Task: estimate the DFT-r2SCAN result for yttrium boride (Y2B5) (C2/c).
Answer: real relative permittivity (n² − k²) at 633 nm 4.3 and imaginary relative permittivity (2nk) at 633 nm 13

Task: estimate the DFT-r2SCAN result for the Sr-Ni-Cu-Ga compound Sr2NiCuGa2 (Ibam).
Answer: real relative permittivity (n² − k²) at 633 nm -4.8 and imaginary relative permittivity (2nk) at 633 nm 12